| Compound | Space group | Functional | Result |
|---|---|---|---|
| SrAg4Sb2 (strontium silver antimonide) | R-3m, rhombohedral | r²SCAN with spin-orbit coupling | band gap by r2SCAN with spin-orbit coupling 0.00 eV |
| rock-salt PbSe | Fm-3m, cubic | r²SCAN with spin-orbit coupling | band gap by r2SCAN with spin-orbit coupling 0.05 eV; topological band gap by r2SCAN 0.00 eV |